compound & symmetry & system & functional & remark & result \\
\hline
half-Heusler LiAlSi & - & mobile holes (h⁺) & r2SCAN with spin–orbit coupling & The undoped crystal's own electrons and holes change the coefficient by 10 μV/K or more up to 10¹⁹ per cm³ at 600 K and up to 10²⁰ at 900 K, and the second set's often at heavier doping and lower temperature too. Those values hang on the gap, and on giving electrons and holes the same relaxation time. r2SCAN usually makes a gap too narrow. HSE06 gives these bands a gap of 0.47 eV & Seebeck coefficient (1e+18 cm⁻³ doping, 900 K) 51 uV/K; Seebeck coefficient (1e+19 cm⁻³ doping, 900 K) 140 uV/K; Seebeck coefficient (1e+20 cm⁻³ doping, 900 K) 235 uV/K; Seebeck coefficient (1e+21 cm⁻³ doping, 900 K) 89 uV/K \\
GaPO$_{4}$ (gallium phosphate) & C222$_{1}$ & free carriers (electrons) & r2SCAN with spin–orbit coupling & - & Seebeck coefficient (1e+18 cm⁻³ doping, 900 K) -555 uV/K; Seebeck coefficient (1e+19 cm⁻³ doping, 900 K) -358 uV/K; Seebeck coefficient (1e+20 cm⁻³ doping, 900 K) -173 uV/K \\